Crystal & Symmetry & System & Functional & Remark & Result \\
\hline
orthorhombic PbP$_6$N$_{12}$H$_4$ & Fmm2, #42 & - & DFT (r2SCAN) & - & average QTAIM atomic volume of Pb 22.1 Å^3; average QTAIM atomic volume of P 3.4 Å^3; average QTAIM atomic volume of N 16.1 Å^3; average QTAIM atomic volume of H 3.1 Å^3 \\
tetragonal Ba$_2$IrAuN & P4/mmm, #123 & - & r2SCAN+rVV10 & - & average QTAIM atomic volume of Ba 25.2 Å^3; average QTAIM atomic volume of Ir 26.9 Å^3; average QTAIM atomic volume of Au 33.6 Å^3; average QTAIM atomic volume of N 12.1 Å^3 \\
TiV2Pd9 & P4/mmm & - & r2SCAN + spin-orbit coupling & - & MAE/V -0.10 MJ/m³ \\
PtGeSe4 & C2/m & electrons & r2SCAN + spin-orbit coupling & The undoped crystal's own electrons and holes change the coefficient by 10 μV/K or more up to 10¹⁸ per cm³ at 600 K and up to 10¹⁹ at 900 K, and the second set's often at heavier doping and lower temperature too. Those values, of which some even have their sign reversed, hang on the gap, and on giving electrons and holes the same relaxation time. r2SCAN usually makes a gap too narrow. HSE06 gives these bands a gap of 0.94 eV & thermoelectric power at 300 K and a carrier density of 1e+18 cm⁻³ -620 uV/K; thermoelectric power at 300 K and a carrier density of 1e+19 cm⁻³ -423 uV/K; thermoelectric power at 300 K and a carrier density of 1e+20 cm⁻³ -234 uV/K; thermoelectric power at 300 K and a carrier density of 1e+21 cm⁻³ -94 uV/K \\
wurtzite CuH & - & (11-20) face, 7.1 Å film & DFT (PBEsol) & - & surface formation energy 0.54 J/m2 \\
amorphous As–Sb–Te–Se (29 at.% As, 22 at.% Sb, 19 at.% Te and 30 at.% Se) & - & - & r2SCAN+rVV10 & a learned potential made the glass & harmonic phonon specific heat at 500 K 0.255 kJ/(kg K); harmonic phonon specific heat at 600 K 0.256 kJ/(kg K) \\
wurtzite AlSb & - & - & r2SCAN+rVV10 and r2SCAN & signs depend on the cell's orientation & piezoelectric tensor component e$_{15}$ 0.00 C m⁻²; piezoelectric tensor component e$_{31}$ 0.02 C m⁻²; piezoelectric tensor component e$_{33}$ -0.10 C m⁻² \\
hexagonal Ti$_5$Sn$_3$Se & P6$_3$/mcm, #193 & - & DFT (r2SCAN) & - & average Bader charge of Ti 1.13 e; average Bader charge of Sn -1.46 e; average Bader charge of Se -1.26 e \\